Computed values

DFT-r2SCAN gives tetragonal CaO6Sr2Tc (No. 87) a cell volume of 273.1 Å³ and a number of formula units Z of 2.

DFT-HSE06 predicts that InCu2Ga3O6 (C2/m) has a cell volume of 282.4 Å³, a number of atoms in the cell of 24 and a volume per atom of 11.77 Å³.

DFT-r2SCAN predicts that orthorhombic cesium orthovanadate (No. 59) has a volume of the conventional unit cell (Z = 2) of 371.7 Å³.

DFT-PBEsol gives trigonal Co3Ga4Ir2Zn2 (No. 164) a cell volume V (Z = 1) of 146.6 Å³.

DFT (LDA) predicts that cubic TaZn7 (No. 225) has a volume of the conventional unit cell of 448.2 Å³ and a number of atoms in the cell of 32.

DFT-r2SCAN predicts that hexagonal Al3C3Sc (No. 194) has a unit cell volume of 162.1 Å³ and a number of formula units Z of 2.

optB86b-vdW gives orthorhombic lead monoxide a unit-cell volume of 156.2 Å³, a number of atoms in the cell of 8 and a volume per atom of 19.53 Å³.

DFT-PBE gives Co3Al4 (C2/m) a unit-cell volume (Z = 2) of 197.4 Å³.

vdW-DF3-opt2 predicts that monoclinic Hf2Se4Te2Ti (No. 12) has a cell volume V (18 atoms) of 461.3 Å³.

MACE-MPA-0 (machine-learned potential) gives tetragonal Hf3O8Ti (No. 121) a unit cell volume of 265.3 Å³ and a number of formula units Z of 2.

DFT-r2SCAN gives tetragonal HfN2Ti (No. 123) a volume of the conventional unit cell of 42.68 Å³ and a number of formula units Z of 1.

DFT-r2SCAN predicts that monoclinic HfSi4Ti2Zr (No. 6) has a cell volume V of 128.2 Å³ and a number of atoms in the cell of 8.

PET-MAD-S 1.6 (machine-learned potential) gives Ba2Cd2Au4LiZn (C222) a cell volume of 492.7 Å³ and a number of formula units Z of 2.

DFT-r2SCAN predicts that SiC4 (Pn-3m) has a cell volume of 175.5 Å³, a number of formula units Z of 2 and a volume per atom of 17.55 Å³.

DFT-r2SCAN gives monoclinic Ag2Pd3Pt3 (No. 10) a cell volume V (8 atoms) of 124.0 Å³.

MS-PBEl gives trigonal InNi2PdSb (No. 156) a unit cell volume of 81.32 Å³, a number of formula units Z of 1 and a volume per atom of 16.26 Å³.

r2SCAN+U predicts that Ba2Cu3O5 (Cmmm) has a cell volume V of 299.8 Å³ and a number of formula units Z of 2.

r2SCAN+U predicts that Fe7Mo3O18 (P42/mcm) has a cell volume of 663.0 Å³ and a number of atoms in the cell of 56.

DFT-r2SCAN gives monoclinic strontium perchlorate (No. 12) a cell volume V (22 atoms) of 280.5 Å³.

BEEF-vdW predicts that tetragonal yttrium nickel borocarbide (No. 139) has a cell volume (12 atoms) of 131.9 Å³ and a volume per atom of 10.99 Å³.

r2SCAN+rVV10 predicts that Ta3NbB4S2 (P3m1) has a cell volume of 132.3 Å³, a number of formula units Z of 1 and a volume per atom of 13.23 Å³.

DFT-PBEsol gives B2 AgZn a unit cell volume of 30.32 Å³, a number of atoms in the cell of 2 and a volume per atom of 15.16 Å³.

PET-OMat-S (machine-learned potential) gives CrV3P4 (Pm) a volume of the unit cell (8 atoms) of 104.8 Å³.

vdW-DF-cx gives Ba2Ag3Se2Te2 (I4/mmm) a unit cell volume of 521.4 Å³ and a number of formula units Z of 2.

SevenNet-0 (machine-learned potential) predicts that orthorhombic GeO4Si (No. 65) has a unit cell volume of 106.4 Å³, a number of atoms in the cell of 12 and a volume per atom of 8.865 Å³.

DFT-r2SCAN gives monoclinic Hf2Pt2S7Se (No. 8) a unit cell volume (24 atoms) of 516.6 Å³.

DFT-HSE06 predicts that FeP2 (I4/mcm) has a cell volume V of 136.1 Å³ and a number of formula units Z of 4.

DFT-r2SCAN predicts that W2GeSi (P-6m2) has a cell volume V of 61.32 Å³ and a number of atoms in the cell of 4.

DFT-HSE06 predicts that trigonal Ca2N2Sr (No. 164) has a conventional cell volume (5 atoms) of 92.39 Å³ and a volume per atom of 18.48 Å³.

r2SCAN+U+rVV10 gives triclinic Br8CsKTi2 (No. 2) a cell volume of 435.2 Å³ and a number of atoms in the cell of 12.

DFT-r2SCAN predicts that tetragonal As5Ga2In3 (No. 119) has a unit-cell volume of 522.3 Å³ and a number of formula units Z of 2.

PET-OMat-S (machine-learned potential) gives CSn3 (Pmmn) a cell volume V of 201.7 Å³ and a number of formula units Z of 2.